First-principles data

With r²SCAN, we obtain for the beryllium mercury telluride BeHg4Te5 [I-4] (+0.8% biaxial strain in the (001) plane) a strain-induced change in total energy of 0.583 meV atom⁻¹ and a mean in-plane stress (negative in compression) of 0.373 GPa.

Calculations on ordered Mg0.5Zn0.5Te [P-4m2] (+1.5% biaxial strain in the (100) plane) with PET-OMat-S (machine-learned potential) yield a strain-induced change in total energy of 3.238 meV atom⁻¹ and a mean in-plane stress (negative in compression) of 1.052 GPa.

With SCAN+rVV10, we obtain for 3R graphite (carbon) (+2.4% uniaxial strain along [1-100]) a strain-induced change in total energy of 16.10 meV atom⁻¹ and a tension-positive uniaxial stress of 24.47 GPa.

Calculations on MgBe5S2Te4 [P3m1] (+1.5% uniaxial strain along [0001]) with GGA-PBEsol yield a strain-induced change in total energy of 1.847 meV atom⁻¹ and a tension-positive uniaxial stress of 1.884 GPa.

Calculations on ordered BaZr0.5Ti0.5N2 [P4mm] (+2.4% biaxial strain in the (001) plane) with r²SCAN yield a strain-induced change in total energy of 13.04 meV atom⁻¹ and a mean in-plane stress (negative in compression) of 5.045 GPa.

Calculations on cadmium hexafluorozirconate [P-31c] (-0.5% biaxial strain in the (0001) plane) with PET-MAD-S 1.6 (machine-learned potential) yield a strain-induced change in total energy of 0.066 meV atom⁻¹ and a mean in-plane stress (negative in compression) of -0.136 GPa.

Calculations on the thallium cadmium rhodium chloride TlCdRhCl6 [P312] (+1% biaxial strain in the (10-10) plane) with SCAN+rVV10 yield a strain-induced change in total energy of 0.215 meV atom⁻¹ and a mean in-plane stress (negative in compression) of 0.304 GPa.

With MACE-MPA-0 (machine-learned potential), we obtain for LaPdGe2Si [I4mm] (+2% biaxial strain in the (100) plane) a strain-induced change in total energy of 6.758 meV atom⁻¹ and a mean in-plane stress (negative in compression) of 2.608 GPa.

With r²SCAN, we obtain for AlSiCN [P3m1] (+3% biaxial strain in the (11-20) plane, other dimensions held) a strain-induced change in total energy of 29.74 meV atom⁻¹ and a mean in-plane stress (negative in compression) of 14.65 GPa.

Calculations on ordered Mg0.2Zn0.8Se0.4Te0.6 [I-4m2] (+1.2% uniaxial strain along [001]) with GGA-PBEsol yield a strain-induced change in total energy of 0.424 meV atom⁻¹ and a tension-positive uniaxial stress of 0.465 GPa.

With PET-MAD-S 1.6 (machine-learned potential), we obtain for Rh6CoNiAl8 [I4/mmm] (+3% biaxial strain in the (001) plane, other dimensions held) a strain-induced change in total energy of 27.70 meV atom⁻¹ and a mean in-plane stress (negative in compression) of 10.86 GPa.

Calculations on the silver zinc gallium selenide AgZnGaSe3 [Cm] (+0.5% uniaxial strain along [010]) with r²SCAN yield a strain-induced change in total energy of 0.124 meV atom⁻¹ and a tension-positive uniaxial stress of 0.321 GPa.

Calculations on the gold tin antimonide AuSn2Sb [R-3m] (+3% biaxial strain in the (0001) plane, other dimensions held) with PET-OMAD-S (machine-learned potential) yield a strain-induced change in total energy of 17.43 meV atom⁻¹ and a mean in-plane stress (negative in compression) of 3.441 GPa.

With PET-OMat-S (machine-learned potential), we obtain for Pt3Te2 [R32] (+1.5% biaxial strain in the (11-20) plane) a strain-induced change in total energy of 4.325 meV atom⁻¹ and a mean in-plane stress (negative in compression) of 2.059 GPa.

With r²SCAN, we obtain for Sc5RhPd4 intermetallic [P4/mmm] (-1% biaxial strain in the (100) plane) (remark: doubtful) a strain-induced change in total energy of 2.298 meV atom⁻¹.

With PET-MAD-S 1.6 (machine-learned potential), we obtain for NiAgCuAl intermetallic [Pmmm] (+2% biaxial strain in the (001) plane) a strain-induced change in total energy of 6.092 meV atom⁻¹ and a mean in-plane stress (negative in compression) of 3.636 GPa.